Computed values

| formula | symmetry | system | method | result |
|---|---|---|---|---|
| jeremejevite (Al$_{6}$(BO$_{3}$)$_{5}$F$_{3}$) | - | T = 600 K | DFT (r2SCAN) | median free path (heat carriers) 23 nm; median speed (heat carriers) 4.4 km/s; median lifetime (heat carriers) 4.7 ps |
| monoclinic CrNbS$_{5}$ | P2$_{1}$/m, no. 11 | T = 600 K | r2SCAN+rVV10 | cubic forces at classical thermal displacements percent of harmonic 24; four phonon percent of heat carrying phonons scattering 8; tunnelling percent of conductivity 6 |